crystal, functional, remark, result
zinc-blende BeTe (100)/scheelite-type SrZnF4 (001) heterojunction, r²SCAN+rVV10 with HSE06 band edges, -, valence offset (film less substrate) 7.36 eV; conduction offset (film less substrate) 2.08 eV
tetragonal MgF2 (100)/cubic GaP (110) heterojunction, r²SCAN+rVV10 with HSE06 band edges, -, valence offset (film less substrate) -6.07 eV; conduction offset (film less substrate) 1.35 eV
"cubic BaO (100)/cubic PbTiO3 (100) heterojunction, coincidence cell 2", r²SCAN+rVV10 with HSE06 band edges, -, valence offset (film less substrate) -0.124 eV; conduction offset (film less substrate) 0.395 eV
trigonal Ge2Sb2Te5 (0001)/trigonal Pr2O3 (01-11) heterojunction, r²SCAN+rVV10 with HSE06 band edges, 4f levels left out, valence offset (film less substrate) 1.70 eV; conduction offset (film less substrate) -3.17 eV
cubic InP (110)/cubic CuBr (110) heterojunction, HSE06, not checked against measurements, valence offset (film less substrate) 0.06 eV; conduction offset (film less substrate) -0.73 eV
tetragonal CaO2 (001)/cubic antiperovskite Ca3PN (100) heterojunction, r²SCAN+rVV10 with HSE06 band edges, -, valence offset (film less substrate) -2.39 eV; conduction offset (film less substrate) 1.10 eV
Fm-3m PbSe(110) on F-43m CdSe(110), r²SCAN+rVV10 with HSE06 band edges, -, valence offset (film less substrate) 0.996 eV
tetragonal InGaP2 (112) [zincblende (110)]/TiO2 (112) (I4_1/amd) heterojunction, r²SCAN+rVV10 with HSE06 band edges, -, valence offset (film less substrate) 2.41 eV; conduction offset (film less substrate) 0.60 eV
tetragonal BiOI (001)/trigonal La2O3 (0001) heterojunction, r²SCAN+rVV10 with HSE06 band edges, -, valence offset (film less substrate) -0.587 eV; conduction offset (film less substrate) -3.85 eV
hexagonal InGaO3 (11-20)/tetragonal AgGaS2 (101) heterojunction, r²SCAN+rVV10 with HSE06 band edges, -, valence offset (film less substrate) -1.99 eV; conduction offset (film less substrate) -0.96 eV
cubic AlAs (111)A/orthorhombic Ag2BaSnS4 (010) heterojunction, r²SCAN+rVV10 with HSE06 band edges, -, valence offset (film less substrate) -0.847 eV; conduction offset (film less substrate) -0.187 eV
P-3m1 TiS2(0001) on Ia-3 Lu2O3(110), r²SCAN+rVV10 with HSE06 band edges, -, valence offset (film less substrate) 0.71 eV; conduction offset (film less substrate) -4.39 eV
rhombohedral NaInSe2 (11-20)/hexagonal WSe2 (0001) heterojunction, r²SCAN+rVV10 with HSE06 band edges, -, valence offset (film less substrate) -0.558 eV; conduction offset (film less substrate) -0.192 eV
triclinic Te3SeO8 (001)/β-ZrMo2O8 (001) heterojunction, r²SCAN+rVV10 with HSE06 band edges, -, valence offset (film less substrate) 1.09 eV; conduction offset (film less substrate) 0.67 eV
orthorhombic Al2TiO5 (010)/orthorhombic BaTiO3 (010) heterojunction, r²SCAN+rVV10 with HSE06 band edges, -, valence offset (film less substrate) -0.40 eV; conduction offset (film less substrate) 0.81 eV
F-43m AlSb(110) on P-4m2 CdZnTe2(112) [zincblende (110)], r²SCAN+rVV10 with HSE06 band edges, not checked against measurements, valence offset (film less substrate) 0.30 eV; conduction offset (film less substrate) 0.32 eV